{"formula": "CsTl2Mn3Cl9", "sg": "R-3m", "xc": "r2SCAN+U+rVV10", "field gradient Vzz (Cs) [×10²¹ V/m²]": 2.01, "field gradient's asymmetry (Cs)": 0.00, "quadrupole coupling size (Cs) [MHz]": 0.167, "highest NQR line (Cs) [MHz]": 0.036, "field gradient Vzz (Tl) [×10²¹ V/m²]": 2.79, "field gradient's asymmetry (Tl)": 0.00}
{"formula": "La2Zn", "sg": "C2/m", "xc": "r2SCAN", "field gradient Vzz (Zn) [×10²¹ V/m²]": 5.61, "field gradient's asymmetry (Zn)": 0.25, "quadrupole coupling size (Zn) [MHz]": 16.5, "highest NQR line (Zn) [MHz]": 4.90}
{"formula": "MgMnVF6", "sg": "P42nm", "xc": "r2SCAN+U", "field gradient Vzz (Mg) [×10²¹ V/m²]": 0.64, "field gradient's asymmetry (Mg)": 0.39, "quadrupole coupling size (Mg) [MHz]": 3.09, "highest NQR line (Mg) [MHz]": 0.901, "field gradient Vzz (Mn) [×10²¹ V/m²]": 2.48, "field gradient's asymmetry (Mn)": 0.08}
{"formula": "CsAu3Ga2", "sg": "Pnma", "xc": "r2SCAN", "field gradient Vzz (Cs) [×10²¹ V/m²]": -7.54, "field gradient's asymmetry (Cs)": 0.22, "quadrupole coupling size (Cs) [MHz]": 0.625, "highest NQR line (Cs) [MHz]": 0.133, "field gradient Vzz (Ga) [×10²¹ V/m²]": -2.83, "field gradient's asymmetry (Ga)": 0.94}
{"formula": "MgCu2Zn3", "sg": "Cmcm", "xc": "r2SCAN", "field gradient Vzz (Mg) [×10²¹ V/m²]": -1.62, "field gradient's asymmetry (Mg)": 0.84, "quadrupole coupling size (Mg) [MHz]": 7.81, "highest NQR line (Mg) [MHz]": 2.12, "field gradient Vzz (Cu) [×10²¹ V/m²]": -3.33, "field gradient's asymmetry (Cu)": 0.22}
{"formula": "BaCu2Al3", "sg": "P6/mmm", "xc": "r2SCAN", "field gradient Vzz (Ba) [×10²¹ V/m²]": 7.70, "field gradient's asymmetry (Ba)": 0.00, "quadrupole coupling size (Ba) [MHz]": 44.0, "highest NQR line (Ba) [MHz]": 22.0, "field gradient Vzz (Cu) [×10²¹ V/m²]": -1.34, "field gradient's asymmetry (Cu)": 0.00}
{"formula": "YScCu3", "sg": "Cmcm", "xc": "r2SCAN", "field gradient Vzz (Y) [×10²¹ V/m²]": 1.32, "field gradient's asymmetry (Y)": 0.15, "field gradient Vzz (Sc) [×10²¹ V/m²]": -1.30, "field gradient's asymmetry (Sc)": 0.17, "quadrupole coupling size (Sc) [MHz]": 6.92, "highest NQR line (Sc) [MHz]": 1.48}
{"formula": "Sc6SbS4", "sg": "Cmcm", "xc": "r2SCAN", "field gradient Vzz (Sb) [×10²¹ V/m²]": -11.8, "field gradient's asymmetry (Sb)": 0.84, "quadrupole coupling size (Sb) [MHz]": 155, "highest NQR line (Sb) [MHz]": 42.1}
{"formula": "Y6TeSe2S3", "sg": "C2/m", "xc": "r2SCAN", "field gradient Vzz (Te) [×10²¹ V/m²]": 3.97, "field gradient's asymmetry (Te)": 0.81, "field gradient Vzz (Se) [×10²¹ V/m²]": 3.04, "field gradient's asymmetry (Se)": 0.35}
{"formula": "LBO (lithium triborate)", "xc": "r2SCAN", "field gradient Vzz (Li) [×10²¹ V/m²]": 0.198, "field gradient's asymmetry (Li)": 0.28, "quadrupole coupling size (Li) [MHz]": 0.192, "highest NQR line (Li) [MHz]": 0.097}
{"formula": "Y3RuB7", "sg": "Cmcm", "xc": "r2SCAN", "field gradient Vzz (Ru) [×10²¹ V/m²]": -1.54, "field gradient's asymmetry (Ru)": 0.26, "quadrupole coupling size (Ru) [MHz]": 17.1, "highest NQR line (Ru) [MHz]": 5.07}
{"formula": "V6MnGa5", "sg": "Cmmm", "xc": "r2SCAN", "field gradient Vzz (Mn) [×10²¹ V/m²]": -6.20, "field gradient's asymmetry (Mn)": 0.01, "quadrupole coupling size (Mn) [MHz]": 49.4, "highest NQR line (Mn) [MHz]": 14.8}
{"formula": "CaPtP", "sg": "P213", "xc": "r2SCAN", "field gradient Vzz (Ca) [×10²¹ V/m²]": 1.06, "field gradient's asymmetry (Ca)": 0.00, "quadrupole coupling size (Ca) [MHz]": 1.05, "highest NQR line (Ca) [MHz]": 0.225, "field gradient Vzz (P) [×10²¹ V/m²]": -1.35, "field gradient's asymmetry (P)": 0.00}
{"formula": "LaRhAs2", "sg": "Cmcm", "xc": "r2SCAN", "field gradient Vzz (La) [×10²¹ V/m²]": 3.22, "field gradient's asymmetry (La)": 0.02, "quadrupole coupling size (La) [MHz]": 16.0, "highest NQR line (La) [MHz]": 3.43, "field gradient Vzz (Rh) [×10²¹ V/m²]": 4.22, "field gradient's asymmetry (Rh)": 0.90}
{"formula": "La2Ag2In", "sg": "P4/mbm", "xc": "r2SCAN", "field gradient Vzz (In) [×10²¹ V/m²]": 7.29, "field gradient's asymmetry (In)": 0.00, "quadrupole coupling size (In) [MHz]": 136, "highest NQR line (In) [MHz]": 22.7}
{"formula": "MgCuIn2", "sg": "Cmcm", "xc": "r2SCAN", "field gradient Vzz (Mg) [×10²¹ V/m²]": -1.19, "field gradient's asymmetry (Mg)": 0.94, "quadrupole coupling size (Mg) [MHz]": 5.75, "highest NQR line (Mg) [MHz]": 1.54, "field gradient Vzz (Cu) [×10²¹ V/m²]": -0.49, "field gradient's asymmetry (Cu)": 0.74}
{"formula": "Tl2SeBr4Cl2", "sg": "I4/mmm", "xc": "r2SCAN+rVV10", "field gradient Vzz (Tl) [×10²¹ V/m²]": -2.09, "field gradient's asymmetry (Tl)": 0.00, "field gradient Vzz (Se) [×10²¹ V/m²]": 6.83, "field gradient's asymmetry (Se)": 0.00, "field gradient Vzz (Br) [×10²¹ V/m²]": 43.1, "field gradient's asymmetry (Br)": 0.03}
{"formula": "ZnMo2O4", "sg": "Fd-3m", "xc": "r2SCAN+U", "field gradient Vzz (Zn) [×10²¹ V/m²]": 1.12, "field gradient's asymmetry (Zn)": 0.51, "quadrupole coupling size (Zn) [MHz]": 3.31, "highest NQR line (Zn) [MHz]": 0.950, "field gradient Vzz (Mo) [×10²¹ V/m²]": 0.85, "field gradient's asymmetry (Mo)": 0.37}
{"formula": "EuYCuSeS2", "sg": "Cmcm", "xc": "r2SCAN", "field gradient Vzz (Eu) [×10²¹ V/m²]": -6.80, "field gradient's asymmetry (Eu)": 0.69, "quadrupole coupling size (Eu) [MHz]": 149, "highest NQR line (Eu) [MHz]": 41.4, "field gradient Vzz (Y) [×10²¹ V/m²]": 2.71, "field gradient's asymmetry (Y)": 0.57}
{"formula": "NaAgMnTe3", "sg": "P21/m", "xc": "r2SCAN+rVV10", "field gradient Vzz (Na) [×10²¹ V/m²]": 0.21, "field gradient's asymmetry (Na)": 0.25, "quadrupole coupling size (Na) [MHz]": 0.522, "highest NQR line (Na) [MHz]": 0.264, "field gradient Vzz (Ag) [×10²¹ V/m²]": -1.39, "field gradient's asymmetry (Ag)": 0.32}
{"formula": "Cs3Pm2BiS6", "sg": "C2/m", "xc": "r2SCAN+rVV10", "field gradient Vzz (Bi) [×10²¹ V/m²]": -4.83, "field gradient's asymmetry (Bi)": 0.01, "quadrupole coupling size (Bi) [MHz]": 49.3, "highest NQR line (Bi) [MHz]": 8.21}
{"formula": "La3Zn2Si2", "sg": "C2/m", "xc": "r2SCAN", "field gradient Vzz (Zn) [×10²¹ V/m²]": 5.17, "field gradient's asymmetry (Zn)": 0.06, "quadrupole coupling size (Zn) [MHz]": 15.2, "highest NQR line (Zn) [MHz]": 4.57, "field gradient Vzz (Si) [×10²¹ V/m²]": 2.50, "field gradient's asymmetry (Si)": 0.85}
{"formula": "CrFe2Ir9", "sg": "P4/mmm", "xc": "r2SCAN", "field gradient Vzz (Cr) [×10²¹ V/m²]": -0.71, "field gradient's asymmetry (Cr)": 0.00, "quadrupole coupling size (Cr) [MHz]": 2.57, "highest NQR line (Cr) [MHz]": 1.28, "field gradient's asymmetry (Fe)": 0.00}
{"formula": "Y3NiIn2Ga3", "sg": "P-62m", "xc": "r2SCAN", "field gradient Vzz (Y) [×10²¹ V/m²]": -3.69, "field gradient's asymmetry (Y)": 0.07, "field gradient Vzz (Ni) [×10²¹ V/m²]": 2.58, "field gradient's asymmetry (Ni)": 0.00, "quadrupole coupling size (Ni) [MHz]": 10.1, "highest NQR line (Ni) [MHz]": 5.05}
{"formula": "BaI2·2H2O", "sg": "C2/c", "xc": "r2SCAN", "field gradient Vzz (Ba) [×10²¹ V/m²]": 8.80, "field gradient's asymmetry (Ba)": 0.74, "quadrupole coupling size (Ba) [MHz]": 50.2, "highest NQR line (Ba) [MHz]": 27.3, "field gradient Vzz (O) [×10²¹ V/m²]": -13.7, "field gradient's asymmetry (O)": 0.80}
{"formula": "Ba2PbAmO6", "sg": "P-1", "xc": "r2SCAN", "field gradient Vzz (Ba) [×10²¹ V/m²]": -8.42, "field gradient's asymmetry (Ba)": 0.02, "quadrupole coupling size (Ba) [MHz]": 48.1, "highest NQR line (Ba) [MHz]": 24.0, "field gradient Vzz (Pb) [×10²¹ V/m²]": -12.7, "field gradient's asymmetry (Pb)": 0.02}
{"formula": "Nb2RhPd", "sg": "P4/mmm", "xc": "r2SCAN", "field gradient Vzz (Nb) [×10²¹ V/m²]": -1.27, "field gradient's asymmetry (Nb)": 0.00, "quadrupole coupling size (Nb) [MHz]": 9.82, "highest NQR line (Nb) [MHz]": 1.64, "field gradient Vzz (Rh) [×10²¹ V/m²]": 2.96, "field gradient's asymmetry (Rh)": 0.00}
{"formula": "HoNi4B", "sg": "P6/mmm", "xc": "r2SCAN", "field gradient Vzz (B) [×10²¹ V/m²]": -0.59, "field gradient's asymmetry (B)": 0.00, "quadrupole coupling size (B) [MHz]": 0.574, "highest NQR line (B) [MHz]": 0.287}
{"formula": "SrRhPdSb2", "sg": "P4/nmm", "xc": "r2SCAN", "field gradient Vzz (Sr) [×10²¹ V/m²]": 0.62, "field gradient's asymmetry (Sr)": 0.00, "quadrupole coupling size (Sr) [MHz]": 4.59, "highest NQR line (Sr) [MHz]": 0.765, "field gradient Vzz (Rh) [×10²¹ V/m²]": -2.51, "field gradient's asymmetry (Rh)": 0.00}
{"formula": "AcIrH4", "sg": "C2/c", "xc": "r2SCAN", "field gradient Vzz (Ac) [×10²¹ V/m²]": 10.5}
{"formula": "La4PN2", "sg": "Cmcm", "xc": "r2SCAN", "field gradient Vzz (P) [×10²¹ V/m²]": -1.89, "field gradient Vzz (N) [×10²¹ V/m²]": -1.51, "quadrupole coupling size (N) [MHz]": 0.747, "highest NQR line (N) [MHz]": 0.570}
{"formula": "Nb3O7F", "sg": "Cmmm", "xc": "r2SCAN", "field gradient Vzz (F) [×10²¹ V/m²]": 10.0, "field gradient's asymmetry (F)": 0.11}